Simulation summary

| formula | space group | case | functional | remark | result | experimental value |
|---|---|---|---|---|---|---|
| Ga4Cd3PtSr2 | No. 115 | - | HSE06 hybrid DFT | - | volume 23.2 Å³/atom | - |
| AuRbI2Br | No. 12 | - | r²SCAN+rVV10 | - | distance to the next valence band 0.37 eV | - |
| Al3AuY | No. 62 | - | r2SCAN meta-GGA | - | volume 19.3 Å³/atom | - |
| Ca2GeO4 | Fddd | on the lattice of Sr2GeO4 | HSE06 hybrid DFT | - | computed smallest direct gap 4.922 eV | - |
| Al4Mo2Sc | No. 139 | - | r2SCAN meta-GGA | - | shear modulus 94.9 GPa; Young's modulus 234 GPa; Poisson ratio 0.23; density 4.96 g/cm³; hydrostatic bulk modulus 146 GPa; universal anisotropy index 0.27 | - |
| ordered Bi2Se1.5S1.5 | No. 26 | Se-on-S antisite defect (Se_S), 2b site (0.5, 0.45, 0.27), under growth conditions most favorable to the defect | r²SCAN+rVV10 with HSE06 band edges | further charges may be stable | formation energy with Fermi level in mid gap -0.02 eV | - |
| NH4BAsO4F | No. 9 | - | r²SCAN and r²SCAN+rVV10 | signs depend on the cell's orientation | Pockels coefficient (r23) -0.97 pm/V; Pockels coefficient (r11) 0.56 pm/V; Pockels coefficient (r13) -0.55 pm/V; Pockels coefficient (r51) -0.46 pm/V | - |
| Ga7NiY2 | No. 99 | - | r2SCAN meta-GGA | - | states at the Fermi level 0.24 per eV per atom | - |
| Tl3B3S10 | No. 2 | - | r2SCAN meta-GGA | - | elastic constant (C11) 36.5 GPa; elastic constant (C12) 12.7 GPa; elastic constant (C13) 13.7 GPa; elastic constant (C22) 31.5 GPa; elastic constant (C23) 26.7 GPa; elastic constant (C33) 46.3 GPa | - |
| GaZn3Y3La | No. 160 | - | r²SCAN+SOC | doubtful: it includes the strain energy of another functional's geometry | energy of mixing from La4Zn3Ga and Y4Zn3Ga in the R-3m structure 22.30 meV/atom | - |
| sphalerite-type CdSe | - | (110) biaxial strain, ε = -1% | HSE06 hybrid DFT | without LO-TO splitting | top optical phonon 166 cm-1 | unstrained CdSe (zincblende, F-43m): zone-centre TO phonon = 169 cm⁻¹ (300 K) |
| ordered RuPSe0.5S0.5 | No. 7 | superlattice with a 2 + 2 repeat | HSE06 hybrid DFT | - | volume 15.3 Å³/atom | - |
| Ru2Ir | No. 139 | - | GGA-PBEsol | - | resistivity from phonons at 300 K (in the basal plane) 7.646 μΩ cm; resistivity from phonons at 300 K (along c) 8.867 μΩ cm; electron-phonon coupling constant λ 0.566; electrons' mean free path at 300 K 6.143 nm | - |
| Pd6YSi4 | No. 187 | - | r2SCAN meta-GGA | - | mean Bader charge (Y) 1.77 e; mean Bader charge (Pd) -0.61 e; mean Bader charge (Si) 0.47 e | - |
| Ibam SiSe2(110) on C2/m In2Si2O7(110) | - | - | r²SCAN+rVV10 | - | work of separation 0.26 J/m²; shortest distance across 2.87 Å; interface dipole -0.87 eV | - |
| SnRh6Sb | No. 225 | - | PBEsol + spin-orbit coupling | - | electron phonon coupling lambda 0.41; three lowest branches share of lambda 16 %; superconducting temperature 0.38 K; superconducting temperature anisotropic 0.54 K; superconducting temperature by McMillan's formula 0.44 K; superconducting temperature by Allen and Dynes formula 0.44 K | - |
| RbFrTe5 | No. 8 | - | r²SCAN+rVV10 shifted to the HSE06 gap | - | refractive index at 589 nm (nearly perpendicular to the bc plane) 2.01; refractive index at 589 nm (along b) 4.56; refractive index at 589 nm (at 7° from c) 4.94 | - |
| V4CH3 | No. 166 | - | r2SCAN meta-GGA | - | reflectance (450 nm) 55 %; reflectance (550 nm) 56 %; reflectance (633 nm) 58 %; reflectance (650 nm) 58 % | - |
| ordered Ba0.5Sr0.5O2 | No. 65 | (100) biaxial strain, ε = -1% | DFT-LDA | without LO-TO splitting | top optical phonon 966 cm-1 | - |
| Ga5Co6Cr | No. 65 | - | r2SCAN meta-GGA | - | largest spin moment within a sphere 2.28 μB | - |
| Ti3Bi4O12 | No. 9 | hole carriers | HSE06 + spin-orbit coupling | - | Seebeck coefficient at 300 K (doping 1e+18 per cm³) 703 μV/K; Seebeck coefficient at 300 K (doping 1e+19 per cm³) 505 μV/K; Seebeck coefficient at 300 K (doping 1e+20 per cm³) 308 μV/K; Seebeck coefficient at 300 K (doping 1e+21 per cm³) 120 μV/K | - |
| Pd3GeSe | No. 26 | - | r2SCAN meta-GGA | - | unscreened plasma energy of free electrons 2.68 eV; least unscreened plasma energy over polarisations 2.13 eV; lowest plasmon 13.86 eV; plasmonic quality −ε1/ε2 at 633 nm 0.04; sunlight absorbed by an opaque piece 43 %; daylight through a 10 nm film 27 % | - |
| SnCrO4 | No. 12 | - | r²SCAN + spin-orbit coupling | - | orbital moments (spins along [0.40 0 1], Cr) -0.038 μB | - |
| AmRbS2 | No. 166 | - | r²SCAN+rVV10 | - | site moments (Am) 5.88 μB; site moments (S) -0.12 μB | - |